- Li2YScS4 (P2/m, no. 10): r2SCAN VB1–VB2 splitting 0.00 eV
- CuGaO2 (I-42d, no. 122): PET-OMAD-S (machine-learned potential) E − E(P63/mmc) 174.2 meV/atom